According to DFT-r2SCAN, Nb<sub>2</sub>Ru<sub>5</sub> [R-3m, No. 166] has a volume per atom of 15 Å³/atom.
At the DFT-r2SCAN level, Y<sub>3</sub>AsP<sub>2</sub> [I4/mmm, No. 139] shows an imaginary part of the interband dielectric function at 3 eV of 9.0 and an imaginary part of the interband dielectric function at 5 eV of 8.8.
According to DFT-r2SCAN, In4Ga5 [I4/mmm] has a color coordinate L* of 96, a CIE 1976 a* coordinate of 0.00, a b* value of -1 and a CIELAB chroma of 1.
According to DFT-r2SCAN, YSc2In2N5 [C2/m] has a hole conductivity effective mass (directional harmonic mean) of 0.573 m0 and a ΔE relative to the Imm2 configuration of -5.449 meV atom⁻¹.
According to DFT-r2SCAN, SrMgAg<sub>2</sub>Zn<sub>2</sub> [P-3m1, No. 164] has a volume per atom of 22 Å³/atom.
According to DFT-r2SCAN, Zr<sub>2</sub>VPtN [P4/mmm, No. 123] has a size of the V NMR quadrupolar coupling C<sub>Q</sub> of 13.1 MHz, a highest V NQR frequency of 2.81 MHz, an electric field gradient V<sub>zz</sub> at N of -0.59 ×10²¹ V/m², a (V<sub>xx</sub> − V<sub>yy</sub>)/V<sub>zz</sub> at the N site of 0.00, a size of the N NMR quadrupolar coupling C<sub>Q</sub> of 0.293 MHz and a highest N NQR frequency of 0.219 MHz.
According to HSE06+SOC, electrons in CsSnPS4 [Pnma] has a thermoelectric power (TEP) at 600 K with doping of 1e+18 per cubic centimetre of -678 μV/K, a thermoelectric power (TEP) at 600 K with doping of 1e+19 per cubic centimetre of -479 μV/K, a thermoelectric power (TEP) at 600 K with doping of 1e+20 per cubic centimetre of -280 μV/K and a thermoelectric power (TEP) at 600 K with doping of 1e+21 per cubic centimetre of -86 μV/K.
At the DFT-PBEsol level, ordered Ta<sub>0.5</sub>Nb<sub>0.5</sub>RuCu<sub>2</sub> [Pmm2, No. 25] (+2% uniaxial strain along [001], other dimensions held) shows a near-Fermi-level density of states (DOS, window half-width ≈ 0.2 eV) of 0.692 states/eV per atom, an E(ε) − E(0) of 3.986 meV atom⁻¹ and a uniaxial stress σ (positive in tension) of 4.915 GPa.
According to r²SCAN+rVV10, Ac<sub>3</sub>PbC [Pm-3m, No. 221] has a shear modulus G of 36 GPa and an E of 88 GPa.
According to r²SCAN+rVV10, Cs<sub>2</sub>Y<sub>2</sub>S<sub>3</sub> [R-3m, No. 166] has an E<sub>form</sub> of -1.9 eV/atom.
At the r²SCAN with HSE06 band edges level, N on S's site in AgCu2PS4 [Pmn21] (site 2a at 0 0.13 0.59) (remark: further charges may be stable) shows a ZPL position for electron capture by a center of charge 0 of 1.98 eV, a Franck–Condon shift for electron capture at charge 0 of 0.16 eV, a ⟨ħω⟩ (e⁻ capture, initial q = 0) of 51 meV, a configuration-coordinate crossing-point barrier for electron capture by the 0 charge state of 5.37 eV, a peak photon energy emitted if electron capture by the 0 charge state is radiative of 1.82 eV and a 300 K emission peak width (FWHM) for capture of a CBM electron by the 0 charge state of 0.24 eV.
At the DFT-r2SCAN level, WRhPt [Imm2] shows a tungsten 5d density of states at the Fermi energy per eV per tungsten atom of 0.63, a rhodium 4d density of states at the Fermi energy per eV per rhodium atom of 0.48 and a platinum 5d density of states at the Fermi energy per eV per platinum atom of 0.30.
According to DFT-r2SCAN, Pd<sub>8</sub>InSb<sub>2</sub> [C2/m, No. 12] has a volume per atom of 17 Å³/atom.
At the DFT-r2SCAN level, the (110) surface of Co3CuN [Pm-3m] (ending in half a plane of Co over CoCuN) shows a site-projected magnetic moment of the outermost Co atoms of 1.87 Bohr magnetons.
At the DFT-r2SCAN level, SrGa2(P2O7)2 [P-1] shows a m* of holes at 22° from the normal to (100) of 3.7 m0, a m*<sub>h</sub> (5° off [11−1]) of 4.3 m0 and a m*<sub>h</sub> (5° off [011]) of 15 m0.
At the DFT-r2SCAN level, Ni<sub>5</sub>AuAl<sub>4</sub> [P4/mmm, No. 123] shows a total DOS at the Fermi energy calculated with SOC of 0.45 per eV per atom.
According to r²SCAN+U, Mg<sub>24</sub>ZnNi<sub>7</sub>O<sub>32</sub> [Pm-3m, No. 221] has an E<sub>form</sub> of -2.6 eV/atom.
According to DFT-r2SCAN, Na2Sc3Cl8 [Cm] has a ⟨q<sub>Bader</sub>⟩(Na) of 0.89 e, a ⟨q<sub>Bader</sub>⟩(Sc) of 1.59 e and a ⟨q<sub>Bader</sub>⟩(Cl) of -0.82 e.
At the r²SCAN+U level, MgNi<sub>7</sub>Sn<sub>8</sub>(BO<sub>3</sub>)<sub>16</sub> [R-3, No. 148] (remark: the magnetic order is undecided) shows a magnetic moment per atom of 0.0 μB per atom.
At the DFT-r2SCAN level, Ba<sub>2</sub>LaNbO<sub>6</sub>(111) [C2/m, No. 12] (O-terminated, with O and O beneath) shows a position of filled surface states above the valence band edge of 0.13 eV and a direction-averaged surface stress (tensile positive) of 0.2 N/m.
According to r²SCAN+U, NiWO<sub>4</sub> (nickel tungstate) [P2<sub>1</sub>/c, No. 14] has an effective mass of holes at 6° to the ab-plane normal of 1.1 m0, a hole eff. mass (b direction) of 2.8 m0 and a hole effective mass m<sub>h</sub>* at 6° from [100] of 3.5 m0.
At the r²SCAN+SOC level, Cu<sub>2</sub>Nb<sub>8</sub>O<sub>21</sub> [C2/m, No. 12] (remark: The undoped crystal's own electrons and holes change the coefficient by 10 μV/K or more up to 10¹⁸ per cm³ at 600 K and up to 10¹⁹ at 900 K, and the second set's often at heavier doping and lower temperature too. Those values, of which some even have their sign reversed, hang on the gap, and on giving electrons and holes the same relaxation time. r2SCAN usually makes a gap too narrow. HSE06 gives these bands a gap of 2.09 eV; The holes are so heavy that they may hop rather than move in bands, which the calculation assumes) shows a Seebeck coefficient along the maximum-conductivity direction at zero doping and T = 600 K of -856 μV/K, a Seebeck coefficient along the maximum-conductivity direction at zero doping and T = 900 K of -588 μV/K, a thermoelectric power of the undoped crystal along its second-best conducting axis at 600 K of -517 μV/K and a Seebeck coefficient α without doping (third most conductive axis, T = 900 K) of -321 μV/K.
According to DFT-r2SCAN, NiRh<sub>2</sub>In<sub>3</sub> [P-3m1, No. 164] has an imaginary part of the interband dielectric function at 0.5 eV of 66, an imaginary part of the interband dielectric function at 0.75 eV of 21, an imaginary part of the interband dielectric function at 1 eV of 14, an imaginary part of the interband dielectric function at 1.25 eV of 12, an imaginary part of the interband dielectric function at 1.5 eV of 13 and an imaginary part of the interband dielectric function at 2 eV of 12.
At the r²SCAN+rVV10 shifted to the HSE06 gap level, C16H12F3NO4 [P-1] shows a refractive index at 589 nm in a direction 26° from the a axis of 1.55, a refractive index for 589 nm light polarised at an angle of 41° to the b-axis of 1.86 and an index of refraction at 589 nm for light polarized 31° from the c-axis of 2.56.